Calculated properties

compound	space group	functional	remark	result
Al2LuLaO6	P-3m1	GGA-PBE	-	cell volume V 124.6 Å³; number of formula units Z 1
Al2GaBP4	Pmm2	GGA-PBEsol	-	cell volume V (8 atoms) 143.6 Å³
VMg2O3	P21/m	r2SCAN+U	-	cell volume V 114.7 Å³; number of atoms in the cell 12
Au2Sc2SnS4	Cm	r2SCAN+rVV10	-	cell volume V 2598 Å³; number of formula units Z 14
TaBiSr2O6	Pmm2	r2SCAN+rVV10	-	cell volume V (Z = 1) 165.5 Å³
Ga2GeTe	I-42d	MS-PBEl	-	cell volume V 430.7 Å³; number of formula units Z 4
MoS2-type ReN2	P63/mmc	r²SCAN	-	cell volume V (6 atoms) 69.66 Å³; volume per atom 11.61 Å³
HgRbCsTe	F-43m	TM	-	cell volume V 653.4 Å³; number of atoms in the cell 16
Cu3V5Nb2	P4/nmm	r²SCAN	-	cell volume V 278.8 Å³; number of atoms in the cell 20; volume per atom 13.94 Å³
Zr2C	P-31m	rVV10	-	cell volume V 155.6 Å³; number of formula units Z 3
V4SnCGe4	I-4m2	GGA-PBEsol	-	cell volume V (Z = 2) 392.5 Å³; volume per atom 19.63 Å³
Ga3Ce3Ge2O10S3	P-62c	PBE+D3	-	cell volume V (Z = 2) 657.7 Å³
WRuO5	Amm2	GGA-PBEsol	-	cell volume V 178.7 Å³; number of atoms in the cell 14; volume per atom 12.76 Å³
ordered Mg0.25Zn0.75O	P-43m	r²SCAN	-	cell volume V (8 atoms) 94.56 Å³
rock-salt InN	-	r²SCAN	-	cell volume V (8 atoms) 101.0 Å³; volume per atom 12.63 Å³
BiMn6O12P	F-43m	r²SCAN	-	cell volume V 903.2 Å³; number of formula units Z 4
NiCo2HfGe2	P-4m2	GGA-PBEsol	-	cell volume V (6 atoms) 82.83 Å³
MgCsH3	R-3m	r²SCAN	-	cell volume V (hexagonal axes) 748.6 Å³; number of atoms in the cell 45; volume per atom 16.63 Å³
Pd2Si	P-62m	r²SCAN	-	cell volume V 127.0 Å³; number of formula units Z 3; volume per atom 14.11 Å³
InBNP	P-6m2	PET-OMAD-S+D3(BJ) (machine-learned potential)	doubtful: it relaxed to a cell whose proportions differ from the given one's by over 8%	cell volume V (4 atoms) 62.36 Å³; volume per atom 15.59 Å³
SnGa4Ag	C2/m	r²SCAN	-	cell volume V 248.9 Å³; number of formula units Z 2
NbC	Amm2	r2SCAN+SOC	-	cell volume V 46.40 Å³; number of atoms in the cell 4
SnCoIn2	F-43m	BEEF-vdW	-	cell volume V 350.0 Å³; number of atoms in the cell 16
BiMnO3	Pm-3m	r²SCAN	-	cell volume V (Z = 1) 58.06 Å³